{"compound": "OYb", "space_group": "Fm-3m", "method": "PBEsol, harmonic, at constant volume", "isochoric heat capacity at T = 298 K from harmonic lattice dynamics (DFT-PBEsol) [J/(mol K)]": 43.8}
{"compound": "C4O7Ti2", "space_group": "Cmmm", "method": "PBEsol, harmonic, at constant volume", "isochoric heat capacity at T = 298 K from harmonic lattice dynamics (DFT-PBEsol) [J/(mol K)]": 200}
{"compound": "BiNi3PbS2", "space_group": "R-3m", "method": "PBEsol, harmonic, at constant volume", "isochoric heat capacity at T = 298 K from harmonic lattice dynamics (DFT-PBEsol) [J/(mol K)]": 162.4}
{"compound": "SmCo2C2", "space_group": "I4/mmm", "method": "PBEsol, harmonic, at constant volume", "isochoric heat capacity at T = 298 K from harmonic lattice dynamics (DFT-PBEsol) [J/(mol K)]": 97.5}
{"compound": "BeS", "space_group": "P63mc", "method": "PBEsol, harmonic, at constant volume", "isochoric heat capacity at T = 298 K from harmonic lattice dynamics (DFT-PBEsol) [J/(mol K)]": 36.0, "measured": "BeS (F-43m): heat capacity 34.1 J/(mol K) (298 K)"}
{"compound": "YGeB", "space_group": "I41md", "system": "element: Ge", "method": "PBEsol, harmonic, at constant volume", "isochoric heat capacity at T = 298 K from harmonic lattice dynamics (DFT-PBEsol) [J/(mol K)]": 63.6}
{"compound": "CuLi5NiSi2", "space_group": "P3m1", "method": "PBEsol, harmonic, at constant volume", "isochoric heat capacity at T = 298 K from harmonic lattice dynamics (DFT-PBEsol) [J/(mol K)]": 188.1}
{"compound": "Mg2Si", "space_group": "Fm-3m", "method": "PBEsol, harmonic, at constant volume", "isochoric heat capacity at T = 298 K from harmonic lattice dynamics (DFT-PBEsol) [J/(mol K)]": 67.5, "measured": "heat capacity 67.9 J/(mol K) (298 K)"}
{"compound": "InLaLi2", "space_group": "Fm-3m", "method": "PBEsol, harmonic, at constant volume", "isochoric heat capacity at T = 298 K from harmonic lattice dynamics (DFT-PBEsol) [J/(mol K)]": 90.8}
{"compound": "Li3Sb2Sc", "space_group": "P-3m1", "system": "element: Sb", "method": "PBEsol, harmonic, at constant volume", "isochoric heat capacity at T = 298 K from harmonic lattice dynamics (DFT-PBEsol) [J/(mol K)]": 133.2}
{"compound": "BiHgNa", "space_group": "F-43m", "method": "PBEsol, harmonic, at constant volume", "isochoric heat capacity at T = 298 K from harmonic lattice dynamics (DFT-PBEsol) [J/(mol K)]": 73.2}
{"compound": "BaLuPt2", "space_group": "Pmmn", "method": "PBEsol, harmonic, at constant volume", "isochoric heat capacity at T = 298 K from harmonic lattice dynamics (DFT-PBEsol) [J/(mol K)]": 98.0}
{"compound": "thortveitite-type In2O7Si2", "method": "PBEsol, harmonic, at constant volume", "isochoric heat capacity at T = 298 K from harmonic lattice dynamics (DFT-PBEsol) [J/(mol K)]": 189}
{"compound": "ClCu3PoS3", "space_group": "R3m", "system": "element: Cu", "method": "PBEsol, harmonic, at constant volume", "isochoric heat capacity at T = 298 K from harmonic lattice dynamics (DFT-PBEsol) [J/(mol K)]": 185.6}
{"compound": "Na2S", "space_group": "P-62m", "method": "PBEsol, harmonic, at constant volume", "isochoric heat capacity at T = 298 K from harmonic lattice dynamics (DFT-PBEsol) [J/(mol K)]": 70.8, "measured": "Na2S (Fm-3m): heat capacity 83 J/(mol K)"}
{"compound": "LuRhSn", "space_group": "P-62m", "system": "element: Sn", "method": "PBEsol, harmonic, at constant volume", "isochoric heat capacity at T = 298 K from harmonic lattice dynamics (DFT-PBEsol) [J/(mol K)]": 72.6}